{"formula": "Na1 S2 Yb1", "sg": "#166", "xc": "r²SCANh", "E_f [eV per atom]": -2.00}